Simulation summary

Q: What does DFT (PBEsol) give for Cd4S3Se (P-4m2)?
A: The lowest optical phonon at the zone centre (negative if imaginary) is 39.70 cm⁻¹.

Task: estimate the DFT (PBEsol) result for VWB₄ (Immm).
Answer: lowest optical phonon at the zone centre (negative if imaginary) 50.26 cm⁻¹

Q: What does DFT (PBEsol) give for K₂Li₂ZrTe₄ (C222)?
A: The lowest optical phonon at the zone centre (negative if imaginary) is 31.02 cm⁻¹, the mean electronic relative permittivity is 5.307 and the long-wavelength refractive index (mean over directions) is 2.304.

Task: estimate the HSE06 hybrid DFT result for WTaAl₂ (Cmmm).
Answer: lowest optical phonon at the zone centre (negative if imaginary) 46.01 cm⁻¹

Task: estimate the PET-OMat-S (machine-learned potential) result for TaNbP₂ (Pmm2).
Answer: lowest optical phonon at the zone centre (negative if imaginary) 78.78 cm⁻¹

Q: What does DFT (PBEsol) give for Ca4SeTe3 (Cmmm) (+3% uniaxial strain along [010])?
A: The lowest optical phonon at the zone centre (negative if imaginary) is 59.11 cm⁻¹, the mean electronic relative permittivity is 6.592 and the long-wavelength refractive index (mean over directions) is 2.567.

Task: estimate the DFT-LDA result for PbSe₂ (I4/mcm).
Answer: lowest optical phonon at the zone centre (negative if imaginary) -50.16 cm⁻¹

Task: estimate the DFT (PBEsol) result for Bi₄Se₃O₄ (Amm2) (under biaxial strain of -3.6% in the (010) plane, other dimensions fixed).
Answer: lowest optical phonon at the zone centre (negative if imaginary) 29.19 cm⁻¹

Task: estimate the r2SCAN meta-GGA result for CaCu₂SiS₄ (I-42m).
Answer: lowest optical phonon at the zone centre (negative if imaginary) 67.27 cm⁻¹

Q: What does PET-OMAD-S+D3(BJ) (machine-learned potential) give for PdS2Cl6 (P-1) (at 4 GPa) (remark: doubtful: it relaxed to a cell whose proportions differ from the given one's by over 8%)?
A: The lowest optical phonon at the zone centre (negative if imaginary) is 69.26 cm⁻¹.

Task: estimate the EAM (force field) result for hexagonal close-packed Ni.
Answer: lowest optical phonon at the zone centre (negative if imaginary) 137.5 cm⁻¹

Task: estimate the HSE06 hybrid DFT result for YTiIr2Al (I-4m2).
Answer: lowest optical phonon at the zone centre (negative if imaginary) 103.8 cm⁻¹

Q: What does PET-OMat-S (machine-learned potential) give for CaZnIn (I4/mmm)?
A: The lowest optical phonon at the zone centre (negative if imaginary) is 17.54 cm⁻¹.

Task: estimate the SevenNet-l3i5 (machine-learned potential) result for KNaLiVS4 (I-4).
Answer: lowest optical phonon at the zone centre (negative if imaginary) 64.55 cm⁻¹

Task: estimate the HSE06 hybrid DFT result for hexagonal MnCoGe (P6₃/mmc).
Answer: lowest optical phonon at the zone centre (negative if imaginary) 10.48 cm⁻¹

Task: estimate the r2SCAN meta-GGA result for FeSi2 (P4/mmm).
Answer: lowest optical phonon at the zone centre (negative if imaginary) 240.2 cm⁻¹